DFT results

At the DFT (PBE) level, YSc2InN4 (space group I-4m2, no. 119) shows a volume of the unit cell of 204.4 Å³ and a number of formula units Z of 2.
According to DFT (PBEsol), W2Ru5Ni (space group Amm2, no. 38) has a volume of the unit cell of 216.2 Å³ and a number of atoms in the cell of 16.
According to DFT (PBEsol), PrCrS3 (space group Pm-3m, no. 221) has a volume of the unit cell of 93.91 Å³ and a number of formula units Z of 1.
According to DFT (PBEsol), BaMgZnBi2 (space group Cmc21, no. 36) has a volume of the unit cell of 602.2 Å³ and a number of formula units Z of 4.